Calculated properties

r2SCAN with HSE06 band edges run on Y3CuGeSe7 in P63, F on Se's site, site 6c at 0.11 0.26 0.45, in the growth that favours it most finished: E_f(q = +1, E_F = E_VBM) = 0.55 eV
BLYP run on Tl2O (thallous oxide) in R-3m, #166 (remark: it relaxed far from the starting structure) finished: enthalpy of formation = -0.66 eV atom⁻¹ [experimental value: formation enthalpy = -178.7 kJ/mol (298 K)]
HSE06+SOC run on GaSb/Al0.9375Ga0.0625As0.5625Sb0.4375 on AlAs0.55Sb0.45(001) finished: electron barrier from GaSb into Al0.9375Ga0.0625As0.5625Sb0.4375 = -0.0610 eV, hole barrier from GaSb into Al0.9375Ga0.0625As0.5625Sb0.4375 = 0.953 eV, computed E_g(GaSb) = 0.650 eV, computed E_g(Al0.9375Ga0.0625As0.5625Sb0.4375) = 1.54 eV
r2SCAN with HSE06 band edges run on Zn3BeSe4 in P-43m, #215, F_Se center, in the growth limit that most favours this defect finished: defect formation energy E^f for a mid-gap Fermi level = 2.08 eV
HSE06 run on ordered CuI0.5Br1.5 in Pm, #6 finished: highest Cu on-site moment magnitude within atom-centered spheres = 0.56 μ_B, highest I on-site moment magnitude within atom-centered spheres = 0.17 μ_B, highest Br on-site moment magnitude within atom-centered spheres = 0.15 μ_B
r2SCAN run on Ca8Mg8GeO4(AsO4)7F8 in C2, #5, (201) surface plane (remark: may be polar) finished: surface energy = 0.77 J/m^2
r2SCAN run on LiLaPdGe2 in I-4m2, #119 finished: average interband contribution to Im(ε) in the 800–2500 nm range = 20
HSE06 run on Li2MoOF5 in Cm, #8 finished: computed bandgap energy = 3.32 eV
r2SCAN run on SrY2Ag2Al7 in R-3m, #166 finished: yttrium 4d occupation number per atom = 2.2, DOS-weighted average of E − E_F over occupied Y 4d states = -1.79 eV, silver 4d occupation number per atom = 9.8, DOS-weighted average of E − E_F over occupied Ag 4d states = -5.61 eV, aluminum 3p occupation number per atom = 2.4, DOS-weighted average of E − E_F over occupied Al 3p states = -3.03 eV
r2SCAN+rVV10 run on P21/c Ba3As14(001) on R-3m SrNiF6(10-10) finished: ideal work of separation = 1.02 J/m^2, shortest film–substrate distance = 2.18 angstrom, interface dipole potential step ΔV = -1.94 eV
PBEsol run on GaY2BP4 in Pm, #6 (remark: without LO-TO splitting) finished: highest Γ-point phonon frequency = 723 cm⁻¹
r2SCAN run on CuNi40IrTe32 in Pm, #6 finished: enthalpy of formation = -0.15 eV atom⁻¹
HSE06+SOC run on InxGa1−xN (x = 0.0625)/AlxGa1−xN (x = 0.5), pseudomorphic on GaN(0001) (remark: this method failed a lab check: barrier for holes) finished: hole barrier from In0.0625Ga0.9375N into Al0.5Ga0.5N = 0.410 eV
r2SCAN run on TiTaNi6 in P-6m2 finished: magnitude of the Ta quadrupole coupling constant = 913 MHz, highest zero-field quadrupole resonance frequency of the Ta nuclei = 196 MHz
r2SCAN run on Hf3Al3C in Fd-3m, #227 finished: C11 = 256 GPa, C12 = 87.5 GPa, C44 = 94.6 GPa
r2SCAN+rVV10 run on TlAc2AgS4 in Cmcm, #63 finished: nearest-neighbour Ag–S distance = 2.56 angstrom, nearest-neighbour Ac–S distance = 2.95 angstrom, nearest-neighbour Tl–S distance = 3.23 angstrom
r2SCAN with HSE06 band edges run on AlCd on amorphous Al2O3 (remark: a learned potential made the glass; doubtful) finished: barrier height Φ_Bp = 4.69 eV
HSE06 run on SrCrF4 in C2/c finished: highest Cr on-site moment magnitude within atom-centered spheres = 3.11 μ_B
r2SCAN run on PtCuSi in Pnma, #62 finished: lightness (L*) = 76, a* (CIELAB colour) = 2, CIELAB yellow-blue coordinate b* = 2, C*_ab = 2
EAM (force field) run on Pd2Pt3Ni2 in I4mm, #107 finished: average volume per atom = 13.7 Å3/atom
r2SCAN run on Ti2C in Pnma finished: Drude plasma energy ħΩ_p = 3.05 eV, root-mean-square Fermi velocity = 2.66 ×10⁵ m/s, ρ_0λ product = 15.0 ×10⁻¹⁶ Ω m², minimum plasma frequency = 2.53 eV, largest intraband plasma frequency = 3.84 eV, ρλ product along the best axis = 9.97 ×10⁻¹⁶ Ω m²
r2SCAN+rVV10 run on Pm-3m YZn(100) on Pm-3m SrTiO3(100) (remark: this method failed a lab check: work of separation) finished: ideal work of separation = 2.98 J/m^2
r2SCAN run on CaLa2Zn4Si4 in Immm, #71 finished: bulk elastic modulus = 80 GPa
r2SCAN run on kesterite Ag2ZnSiS4, +1.6% uniaxial strain parallel to [110] finished: average volume per atom = 20.9 Å3/atom